crystal & space group & system & theory & remark & result \\
\hline
La2RhTl8 & P4/mmm, tetragonal & - & r²SCAN & - & reflectance (450 nm) 56 %; reflectance (550 nm) 64 %; reflectance (633 nm) 69 %; reflectance (650 nm) 70 % \\
MnPdRhS4 & Imma, orthorhombic & - & r²SCAN & - & bulk modulus 103 GPa \\
Hf3ZrN & Immm, orthorhombic & - & r²SCAN & - & reflectance (450 nm) 48 %; reflectance (550 nm) 53 %; reflectance (633 nm) 56 %; reflectance (650 nm) 57 % \\
Mg2SeTe & R-3m & -2.4% biaxial strain in the (0001) plane, other dimensions held & HSE & - & calculated smallest direct gap 2.118 eV \\
TiRhCu4 & F-43m, cubic & neutral Ti-on-Rh antisite defect, 24-atom simulation cell, with respect to the elemental phases & SG4 & - & formation energy 0.74 eV \\
Sc2FeAl4Ge2 & I4/mmm & - & r²SCAN & - & log moment slope with log volume 3.03; hydrostatic bulk modulus 98.7 GPa \\
film of orthorhombic P2O5(100) on cubic GaAs(110) & - & - & r2SCAN+rVV10 & - & work of separation 0.176 J/m²; shortest distance across 2.33 Å; interface dipole -0.193 eV \\
Zr4BBr6 & Pbam & - & r2SCAN+rVV10 & - & nearest neighbours (Zr–B) 2.28 Å; nearest neighbours (Zr–Br) 2.74 Å \\
InPSTe2 & Imm2, orthorhombic & at 0.5 gigapascals & DFT-LDA & doubtful & density of states within about 0.2 eV of the Fermi level 0.381 states/eV per atom \\
VPt6In & P4/mmm, tetragonal & - & r²SCAN & - & net magnetic moment 0.00 μB per atom \\
Na2NdDyS4 & P2/m, monoclinic & - & r²SCAN & - & mean electron effective mass 0.58 electron masses \\
Hf4MnBi2 & I4/mcm, tetragonal & - & r²SCAN & - & volume 23.0 Å³ per atom \\
AgCuNi2F8 & Cmmm, orthorhombic & - & HSE & - & calculated least direct gap 0.95 eV \\
LaScCu2O2Te2 & P4mm, tetragonal & lattice fixed to that of YScCu2O2Te2 & r²SCAN & - & lowest optical phonon at the zone centre (negative if imaginary) 53.33 cm⁻¹ \\
Sr2TiGeO6 & Fm-3m, cubic & (311) facet & r²SCAN & - & surface energy 1.21 J/m² \\
Sr4As2N & I4/mmm, tetragonal & - & r2SCAN+rVV10 & - & formation energy -1.14 eV per atom \\